Calculated properties

We ran r²SCAN on monoclinic tantalum oxide nitride (C2/m) and found that its cell volume is 322.6 Å³ and its number of formula units Z is 8. We ran r²SCAN on cubic AgBSi4N4 (P-43m) and found that its volume of the conventional unit cell (Z = 1) is 282.7 Å³. We ran r²SCAN on tetragonal Sr2Ag5Ga3 (P-4m2) and found that its unit cell volume is 221.2 Å³ and its number of atoms in the cell is 10. We ran LDA on monoclinic PbGeO2 (Pc) and found that its volume of the conventional unit cell (Z = 2) is 132.2 Å³. When tetragonal CaHf2Pt2 (I4/mmm) is calculated with HSEsol, the unit cell volume is 221.7 Å³ and the number of atoms in the cell is 10. We ran r2SCAN+D4 on trigonal polonium(IV) oxide (P-3m1) and found that its volume of the unit cell is 47.76 Å³ and its number of atoms in the cell is 3. We ran LDA on rhombohedral GeBiSbTe4 (R3m) and found that its volume of the unit cell (hexagonal axes, Z = 3) is 641.3 Å³ and its volume per atom is 30.54 Å³. We ran GAM on rhombohedral Au2AgZn4 (R-3m) and found that its volume of the conventional unit cell (hexagonal axes) is 387.1 Å³ and its number of formula units Z is 3. We ran r2SCAN+rVV10 on trigonal TaBSe (P-3m1) and found that its cell volume V is 91.02 Å³, its number of atoms in the cell is 6 and its volume per atom is 15.17 Å³. When CsKGe2P2 (P3m1) is calculated with LDA, the cell volume V is 151.6 Å³ and the number of atoms in the cell is 6. When NbSn2S5Se (P3m1) is calculated with r2SCAN+D3(BJ), the cell volume V (9 atoms) is 199.9 Å³. When cubic YRu4P12 (Im-3) is calculated with r²SCAN, the unit-cell volume is 521.9 Å³, the number of formula units Z is 2 and the volume per atom is 15.35 Å³. We ran GGA-PBE on rhombohedral Zn2TiGeO6 (R3) and found that its unit cell volume (hexagonal axes, 30 atoms) is 315.2 Å³. When zinc-blende indium monoarsenide (F-43m) is calculated with GFN1-xTB (tight binding), the volume of the conventional unit cell (Z = 4) is 225.3 Å³. When tetragonal Ti4H9 (I4/mmm) is calculated with r²SCAN, the unit cell volume is 172.4 Å³ and the number of formula units Z is 2. When cubic aluminium nitride (Fm-3m) is calculated with r²SCAN, the cell volume is 65.84 Å³ and the number of atoms in the cell is 8. We ran GGA-PBEsol on Rb2Cu2Ti2P3N (Fmm2) and found that its volume of the unit cell is 887.8 Å³ and its number of formula units Z is 4. When orthorhombic In3As2Sb (Cmc21) is calculated with MACE-MPA-0 (machine-learned potential), the unit cell volume is 761.6 Å³, the number of formula units Z is 4 and the volume per atom is 31.73 Å³. When CsGaTe2 (C2/c) is calculated with r2SCAN+rVV10, the volume of the unit cell is 634.2 Å³ and the number of atoms in the cell is 16. When hexagonal V4GaSnC2 (P-6m2) is calculated with r2SCAN-L, the conventional cell volume (Z = 1) is 101.2 Å³ and the volume per atom is 12.65 Å³. We ran GGA-PBE on rhombohedral Ga2NSb (R3m) and found that its cell volume (hexagonal axes, Z = 3) is 238.9 Å³. When ZrTiMoCu (F-43m) is calculated with GGA-PBEsol, the volume of the unit cell (16 atoms) is 256.0 Å³. When tetragonal RbInS2 (I4/mcm) is calculated with r2SCAN+rVV10, the unit-cell volume is 428.5 Å³ and the number of atoms in the cell is 16. When Bi3PS2 (C2/c) is calculated with r2SCAN+rVV10, the unit cell volume is 603.1 Å³, the number of formula units Z is 4 and the volume per atom is 25.13 Å³. When Cs3AuS (P63/mmc) is calculated with r²SCAN, the volume of the unit cell is 512.9 Å³ and the number of formula units Z is 2. When Cu2SeBr (I-42d) is calculated with HSE, the cell volume is 359.0 Å³ and the number of formula units Z is 4. We ran HSE12s on monoclinic MoPd6Au2 (C2/m) and found that its unit-cell volume (18 atoms) is 276.6 Å³ and its volume per atom is 15.36 Å³. We ran LDA+U on tetragonal LaYV2O8 (I-4m2) and found that its unit cell volume (Z = 2) is 330.2 Å³. We ran r2SCAN+rVV10 on half-Heusler ScPdSb (F-43m) and found that its conventional cell volume is 252.4 Å³, its number of atoms in the cell is 12 and its volume per atom is 21.03 Å³. We ran PET-OMat-S+D3(BJ) (machine-learned potential) on monoclinic Ga2Te2Se (Cc) and found that its unit cell volume (Z = 4) is 578.2 Å³ and its volume per atom is 28.91 Å³. We ran r2SCAN+rVV10 on CsLa2SbS2 (P-3m1) and found that its unit cell volume (Z = 1) is 200.3 Å³. We ran GGA-PBE on HfZrO4 (Pc) and found that its cell volume is 137.1 Å³ and its number of atoms in the cell is 12.